Calculated properties

Within DFT (r2SCAN), ScMgRu4Ga2 (P4/mmm) is found to have a conventional cell volume (8 atoms) of 115.8 Å³.
Within DFT (r2SCAN), Ga2Cr11S16 (C2/m) is found to have a unit cell volume of 1039 Å³ and a number of atoms in the cell of 58.
CoFe (Cmmm) was studied in MEAM (force field), where its cell volume equals 45.66 Å³, its number of formula units Z equals 2 and its volume per atom equals 11.42 Å³.
LaRh3O6 (Pnma) was studied in DFT (r2SCAN), where its conventional cell volume (80 atoms) equals 944.8 Å³ and its volume per atom equals 11.81 Å³.
Within DFT-PBEsol, EuIrGe3 (I4mm) is found to have a unit cell volume (10 atoms) of 192.5 Å³.
MgZn2SeTe2 (P3m1) was studied in DFT-PBEsol, where its cell volume equals 165.2 Å³, its number of formula units Z equals 1 and its volume per atom equals 27.53 Å³.
Si5Ge (P3m1) was studied in hybrid DFT (HSE06), where its unit cell volume (Z = 1) equals 123.1 Å³.
Hf2TiN2Cl2 (R3m) was studied in r2SCAN+rVV10, where its conventional cell volume (hexagonal axes, 21 atoms) equals 307.0 Å³ and its volume per atom equals 14.62 Å³.
Sr2CuReN4 (P21/m) was studied in DFT (r2SCAN), where its volume of the conventional unit cell (16 atoms) equals 245.6 Å³ and its volume per atom equals 15.35 Å³.
Within PET-OMAD-S (machine-learned potential), Sn3Si5 (P-43m) is found to have a unit cell volume of 199.8 Å³, a number of formula units Z of 1 and a volume per atom of 24.98 Å³.
Within mBEEF, LaAgInGa2 (C2) is found to have a cell volume of 220.6 Å³ and a number of formula units Z of 2.
Ag7In (Fm-3m) was studied in DFT (r2SCAN), where its unit cell volume (Z = 4) equals 568.6 Å³.
BaIn6Ga2 (P4/mmm) was studied in DFT (r2SCAN), where its volume of the conventional unit cell (Z = 1) equals 237.1 Å³.
Within r2SCAN+U, CaAgCuF6 (P-1) is found to have a cell volume (18 atoms) of 248.4 Å³.
IrCoNiSi6 (Imm2) was studied in MACE-MPA-0 (machine-learned potential), where its unit-cell volume equals 251.2 Å³, its number of formula units Z equals 2 and its volume per atom equals 13.96 Å³.
Within hybrid DFT (HSE06), Lu4N2S3 (Pnnm) is found to have a volume of the unit cell (18 atoms) of 346.9 Å³ and a volume per atom of 19.27 Å³.